First-principles data

Within HSE, a sulfur-on-oxygen substitution next to hydrogen at an interstitial site in monoclinic hafnia (remark: S_O–H_i(+5) may not be converged; a level of S_O–H_i may be missing) is found to have a metastable (6+/5+) CTL above the VBM of 0.22 eV, a metastable (6+/5+) CTL below the CBM of 5.46 eV, a metastable (5+/4+) CTL above the VBM of 1.92 eV and a metastable (5+/4+) CTL below the CBM of 3.77 eV.
An indium-on-gallium substitution next to a gallium interstitial in wurtzite gallium(III) nitride was studied in HSE, where its metastable (3+/2+) CTL above the VBM equals 2.04 eV, its metastable (3+/2+) CTL below the CBM equals 1.16 eV, its metastable (2+/+) CTL above the VBM equals 1.98 eV and its metastable (2+/+) CTL below the CBM equals 1.22 eV.
A nitrogen-on-oxygen substitution next to a nitrogen-on-oxygen substitution in anatase titania (space group #141) was studied in HSE (remark: a level of N_O–N_O may be missing), where its metastable (5+/4+) CTL above the VBM equals 0.38 eV, its metastable (5+/4+) CTL below the CBM equals 3.27 eV, its metastable (4+/3+) CTL above the VBM equals 2.83 eV, its metastable (4+/3+) CTL below the CBM equals 0.82 eV, its metastable (3+/2+) CTL above the VBM equals 2.17 eV and its metastable (3+/2+) CTL below the CBM equals 1.48 eV.
Within HSE, a fluorine-on-oxygen substitution next to a missing zirconium atom in monoclinic zirconium dioxide (remark: F_O–v_Zr can rearrange into a lower defect) is found to have a metastable (−/2−) CTL above the VBM of 1.96 eV, a metastable (−/2−) CTL below the CBM of 3.25 eV, a metastable (2−/3−) CTL above the VBM of 1.60 eV and a metastable (2−/3−) CTL below the CBM of 3.61 eV.
Within r²SCAN, a carbon-on-oxygen substitution next to a fluorine-on-oxygen substitution in bixbyite indium(III) oxide is found to have a metastable (4+/3+) CTL above the VBM of 0.76 eV, a metastable (3+/2+) CTL above the VBM of 1.60 eV, a metastable (2+/+) CTL above the VBM of 1.54 eV, a metastable (+/0) CTL above the VBM of 1.61 eV and a metastable acceptor ionization energy (0/−) of 1.88 eV.
Interstitial H in hexagonal La2O3 (space group P-3m1) was studied in HSE, where its metastable (+/0) CTL above the VBM equals 4.95 eV, its metastable donor ionization energy (+/0) equals 0.35 eV, its metastable acceptor ionization energy (0/−) equals 1.73 eV and its metastable (0/−) CTL below the CBM equals 3.58 eV.
Si vacancy in Si2N2O (space group Cmc21) was studied in PBE0 (remark: v_Si can rearrange into a lower defect), where its metastable acceptor ionization energy (0/−) equals 3.27 eV.
Within HSE, a chlorine-on-selenium substitution next to a missing selenium atom in zinc blende ZnSe (remark: the host may rearrange around Cl_Se–v_Se(+1); the host may rearrange around Cl_Se–v_Se(0)) is found to have a metastable (+/0) CTL above the VBM of 2.05 eV and a metastable donor ionization energy (+/0) of 0.36 eV.
Within HSE, a chlorine-on-sulfur substitution next to hydrogen at an interstitial site in zinc blende ZnS (remark: Cl_S–H_i(+2) is lower with its parts further apart) is found to have a metastable (2+/+) CTL above the VBM of 2.24 eV and a metastable (2+/+) CTL below the CBM of 1.14 eV.
Lithium at an interstitial site in quartz (silicon dioxide) (space group #154) was studied in r²SCAN (remark: the host may rearrange around Li_i(-1)), where its metastable acceptor ionization energy (0/−) equals 5.29 eV.